tetragonal ZrIr2Si2 (P4/nmm)
functional: r2SCAN
unit cell volume: 157.2 Å³
number of atoms in the cell: 10

monoclinic PdAg3Au2Sn2 (Pm)
functional: PET-OMat-S (machine-learned potential)
unit cell volume (Z = 1): 151.4 Å³
volume per atom: 18.92 Å³

Ta2Re4W (C2/m)
functional: HSE12s
unit cell volume: 217.9 Å³
number of formula units Z: 2

tetragonal ZrCl (P4/nmm)
functional: r²SCAN+rVV10
unit cell volume (4 atoms): 95.20 Å³

cubic ordered Cd0.75Zn0.25Se (P-43m)
functional: r²SCAN+rVV10
unit cell volume: 214.2 Å³
number of atoms in the cell: 8

Ca3MgO4 (Pm-3m)
functional: PBEsol
unit cell volume: 101.4 Å³
number of atoms in the cell: 8

cubic PbZrO3 (Pm-3m)
functional: r2SCAN
unit cell volume (Z = 1): 72.07 Å³
volume per atom: 14.41 Å³

tetragonal ordered Na0.5Li0.5AlTe2 (I-4)
functional: r2SCAN
unit cell volume: 517.9 Å³
number of atoms in the cell: 16